DFT results

[hybrid DFT (HSE06)] Ra₂ZrO₄ [I4/mmm]: conventional cell volume = 248.1 Å³, number of formula units Z = 2
[DFT (r2SCAN)] RhCo5Ni4 [P3m1]: unit cell volume (Z = 1) = 110.9 Å³
[GFN1-xTB (tight binding)] germanium [C2/m]: unit cell volume = 402.6 Å³, number of atoms in the cell = 16, volume per atom = 25.16 Å³
[r2SCAN+U] Ni₂CoV₃(PO₄)₆ [R3]: unit cell volume (hexagonal axes, 108 atoms) = 1268 Å³